Compound; Space group; Functional; Result
Ti₄In₂CN; P3̄m1; DFT (r2SCAN); mean interband ε2 from 800 to 2500 nm 31
CrVMo₂O₆; R3; r2SCAN+U shifted to the HSE06 gap; "refractive index at long wavelengths 2.43; electronic permittivity 5.92; refractive index at 589 nm 2.76; birefringence at long wavelengths 0.118; birefringence at 589 nm 0.369; onset of direct absorption at 1 per μm 2.07 eV"
Na2PuCdSb2; Pmc21; r2SCAN+rVV10; "band centre from the Fermi level (filled shells, Sb 5s) -9.76 eV; electrons per atom (filled shells, Sb 5p) 4.2; band centre from the Fermi level (filled shells, Sb 5p) -2.77 eV"
Er6Cu16Al7; Fm-3m; DFT (r2SCAN); electrons outside the atoms per formula unit 0.18